Computed values

When TiCuAl2 [P4/mmm] is calculated with r2SCAN, the magnetic moment is 0.00 μB per formula unit.
When rhombohedral ScBiMn₂O₆ [R3, No. 146] is calculated with LDA, the magnetic moment per formula unit is 8.0 μB.
When orthorhombic PaNS [Pnma, No. 62] is calculated with optB86b-vdW, the net magnetic moment is 0.00 μB per formula unit.
When orthorhombic LiBaCl₃ [Cmcm, No. 63] is calculated with r2SCAN, the total spin moment is 0.00 μB per formula unit.
We ran r2SCAN on tetragonal Zr₂Al [I4/mmm, No. 139] and found that its net moment is 0.00 μB/formula unit.
When monoclinic CdAl₁₂Sn₅O₂₄ [Pm, No. 6] is calculated with r2SCANh, the net moment is 0.00 μB/formula unit.
We ran r2SCAN on monoclinic MnZnS₂ [Cm, No. 8] and found that its magnetic moment per formula unit is 0.00 μB.
We ran PBEsol on NbRuFe4 [F-43m] and found that its total magnetic moment is 5.75 μB per formula unit.